Simulation summary

formula & space group & method & Y-4d N(E$_{F}$) per eV per Y atom & Sc-3d N(E$_{F}$) per eV per Sc atom \\
\hline
orthorhombic Sc$_{3}$Y$_{5}$ & Cmmm, #65 & r²SCAN & 1.21 & 0.90 \\